DFT results

SiO2 (space group C2) by BLYP+D4 → unit-cell volume 411.0 Å³, number of atoms in the cell 24
Ga2Zn3MgSb2N8 (space group P1, No. 1) by r2SCAN+rVV10 → unit cell volume 198.9 Å³, number of atoms in the cell 16, volume per atom 12.43 Å³
Ga3SbAs2 (space group I-4m2, No. 119) by DFT (r2SCAN) → volume of the conventional unit cell (Z = 2) 296.9 Å³
GaInP2 (space group Cmmm, No. 65) by hybrid DFT (HSE06) → volume of the unit cell 1158 Å³, number of formula units Z 12
Rb2GeI2Cl2 (space group I4/mmm, No. 139) by r2SCAN+rVV10 → unit cell volume (14 atoms) 492.8 Å³
Hf4SSe7 (space group Cm, No. 8) by PBE+D3(BJ) → cell volume V 573.1 Å³, number of atoms in the cell 24
Co2Al2Cu (space group R3m) by DFT-PBEsol → conventional cell volume (hexagonal axes) 179.4 Å³, number of atoms in the cell 15
Au3CsTe2 (space group P-3m1, No. 164) by hybrid DFT (HSE06) → unit-cell volume 231.7 Å³, number of formula units Z 1
In3Ti5 (space group Cmmm, No. 65) by PET-OMat-S (machine-learned potential) → volume of the unit cell 300.4 Å³, number of atoms in the cell 16
CrCl3 (space group C2/m, No. 12) by r2SCAN+U → unit cell volume 378.9 Å³, number of atoms in the cell 16
La3ThN4 (space group Cmmm) by DFT (r2SCAN) → unit-cell volume 291.7 Å³, number of formula units Z 2
InScSe3 (space group P3m1, No. 156) by PET-OMat-S+D3(BJ) (machine-learned potential) → volume of the conventional unit cell (Z = 1) 130.7 Å³
AlSc7 (space group P-3m1, No. 164) by DFT (r2SCAN) → unit cell volume (Z = 2) 373.4 Å³
BiPd7As2 (space group Fmmm, No. 69) by DFT (r2SCAN) → unit cell volume (40 atoms) 682.6 Å³
Ca3ZnV4(PO4)8 (space group C2/m) by r2SCAN+U → conventional cell volume 1122 Å³, number of atoms in the cell 96, volume per atom 11.69 Å³
Zr2TiCr2N5 (space group R3m, No. 160) by DFT-PBEsol → unit cell volume (hexagonal axes) 296.8 Å³, number of formula units Z 3
HfTeO4 (space group Cmmm, No. 65) by MACE-MPA-0 (machine-learned potential) → volume of the conventional unit cell 164.1 Å³, number of formula units Z 2, volume per atom 13.68 Å³
RuAl (space group R-3m, No. 166) by DFT-PBE → unit cell volume (hexagonal axes) 81.75 Å³, number of formula units Z 3
Ca4Ir2RhPtN4 (space group Fmmm) by DFT (r2SCAN) → volume of the conventional unit cell 799.8 Å³, number of formula units Z 4, volume per atom 16.66 Å³
WVTaSi6 (space group Fmm2, No. 42) by DFT-PBEsol → cell volume V (36 atoms) 484.8 Å³, volume per atom 13.47 Å³
SiGe (space group R3m, No. 160) by SevenNet-0 (machine-learned potential) → volume of the unit cell (hexagonal axes) 659.3 Å³, number of formula units Z 15
Ba2SrO3 (space group Immm) by r2SCAN+rVV10 → volume of the unit cell (12 atoms) 235.6 Å³, volume per atom 19.63 Å³
parawollastonite-type CdSiO3 by DFT-PBEsol → cell volume V 762.0 Å³, number of formula units Z 12
NiPbTeO6 (space group R3, No. 146) by r2SCAN+U → unit-cell volume (hexagonal axes) 380.4 Å³, number of atoms in the cell 27
K (space group Im-3m) by DFT (r2SCAN) → unit-cell volume 152.9 Å³, number of atoms in the cell 2, volume per atom 76.44 Å³
CoNbB (space group P-62m, No. 189) by PET-OMat-S (machine-learned potential) → unit-cell volume 99.52 Å³, number of formula units Z 3, volume per atom 11.06 Å³
Co5NbTa2Ti2 (space group P4/mmm, No. 123) by DFT-PBE → volume of the conventional unit cell (10 atoms) 137.2 Å³
Ba2MnTcO6 (space group P-3m1) by r2SCAN+U → volume of the unit cell 267.8 Å³, number of formula units Z 2
Cs3GaWO6 (space group P1) by DFT (r2SCAN) → cell volume (22 atoms) 533.7 Å³, volume per atom 24.26 Å³
TaCo2Al5 (space group I4/mmm) by DFT-PBEsol → unit cell volume (16 atoms) 215.3 Å³, volume per atom 13.46 Å³
Ir3Ti2Mg (space group P4/mmm, No. 123) by SevenNet-l3i5 (machine-learned potential) → cell volume 92.54 Å³, number of formula units Z 1
Hg8WSSe6 (space group P3m1) by rVV10 → unit cell volume 501.5 Å³, number of formula units Z 1